{"formula": "HfO2", "sg": "P42/nmc", "case": "interstitial C, in the growth that favours it most", "xc": "r2SCAN with HSE06 band edges", "formation energy with Fermi level at valence band top (charge +4) [eV]": -8.27, "formation energy with Fermi level at valence band top (charge +3) [eV]": -3.86, "formation energy with Fermi level at valence band top (charge +1) [eV]": 2.85, "formation energy with Fermi level at valence band top (charge 0) [eV]": 6.87}